Calculated properties

When TiNi3 (Pmmn) is calculated with DFT (PBEsol), the cell volume is 90.68 Å³ and the number of formula units Z is 2. We ran r2SCAN+rVV10 on BaSb (#61) and found that its conventional cell volume (16 atoms) is 665.4 Å³ and its volume per atom is 41.59 Å³. We ran revTPSS on GaInO3 (#155) and found that its unit-cell volume (hexagonal axes, 30 atoms) is 341.6 Å³ and its volume per atom is 11.39 Å³. We ran DFT (PBE) on HfS4V (#115) and found that its volume of the unit cell (6 atoms) is 113.0 Å³ and its volume per atom is 18.83 Å³. We ran r2SCAN meta-GGA on F7LiTiZn (#146) and found that its volume of the conventional unit cell (hexagonal axes, 30 atoms) is 531.3 Å³. We ran DFT (PBEsol) on C2LiO2 (#12) and found that its conventional cell volume (Z = 4) is 221.5 Å³. When InNbO6Ti (#102) is calculated with r2SCAN meta-GGA, the cell volume (Z = 2) is 209.3 Å³. We ran r2SCAN+rVV10 on AlLa2Te (#63) and found that its unit cell volume (16 atoms) is 513.1 Å³ and its volume per atom is 32.07 Å³.